Calculated properties

- rock-salt zirconium carbide: the RPA on formation and cohesion (on r2SCAN's orbitals) RPA cohesive energy 7.52 eV/atom; vs observed: cohesive energy = 7.79 eV per atom (NaCl type)
- Rh2MoGa in P4/mmm: r2SCAN meta-GGA intraband plasma frequency 5.39 eV, root-mean-square Fermi velocity 6.31 ×10⁵ m/s, ρ·λ 12.5 ×10⁻¹⁶ Ω m², minimum plasma frequency 5.38 eV, maximum plasma frequency 5.42 eV, ρλ product along the best axis 12.2 ×10⁻¹⁶ Ω m²
- tetragonal Zn3Rh4Np in P4/mmm: r2SCAN meta-GGA V/N 14.9 A^3/atom
- tetragonal ZrHfON2 in I4mm, 300 K: r2SCAN meta-GGA third- to second-order force ratio F_3/F_2 in percent at classical thermal displacements 12, Γ_4ph as a percentage of Γ_total for heat-carrying phonons 11, percentage contribution of tunneling to thermal conductivity 1
- Tl2Ni(CN)4 in P21/c: r2SCAN meta-GGA bulk modulus K 20 GPa
- tetragonal AgBa8P5 in I-4: r2SCAN+rVV10 calculated density 4.83 g cm⁻³, energy relative to the most stable decomposition products -5 meV/atom, cohesive energy per atom 3.92 eV/atom
- monoclinic Zn7Cu4La3 in C2/m: r2SCAN meta-GGA bulk modulus K 78 GPa
- orthorhombic VZr3N4 in Pmm2: AM05 (remark: doubtful: it includes the strain energy of another functional's geometry) ΔE_f -1.74 eV/atom
- monoclinic NpMgSr2O6 in P21/c: r2SCAN+U net magnetic moment μ 0.00 μB per atom
- NH4Li(NH3)4PNH2S3·NH3 in P-1: HSE06 hybrid DFT calculated E_g 4.48 eV
- LaAuTe2 in Pbcm: r2SCAN+rVV10 elastic stiffness constant C11 72.1 GPa, elastic stiffness constant C12 30.4 GPa, elastic stiffness constant C13 34.9 GPa, elastic stiffness constant C22 85.0 GPa, elastic stiffness constant C23 43.6 GPa, elastic stiffness constant C33 72.5 GPa
- monoclinic La4N2SeS2 in C2/m: r2SCAN+rVV10 elastic stiffness constant C46 1.4 GPa